formula & space group & functional & migration barrier for O by vacancies in all three directions, by HSE06 [eV] \\
\hline
LiNbWO6 & P-421m & HSE06 (on a learned potential's structures, which DFT didn't relax again where its forces were small, with any size correction from that potential's own relaxations, and in HSE06's lattice) & 4.64 \\